DFT results

* Mg5InSn2 (space group Immm, #71): r2SCAN meta-GGA In 5s partial density of states at the Fermi level per eV per In atom 0.10, In 5p partial density of states at the Fermi level per eV per In atom 0.48, Sn 5s partial density of states at the Fermi level per eV per Sn atom 0.053, Sn 5p partial density of states at the Fermi level per eV per Sn atom 0.41
* SrSc2O2 (space group P4/mmm): r2SCAN meta-GGA volume per atom 22.6 A^3/atom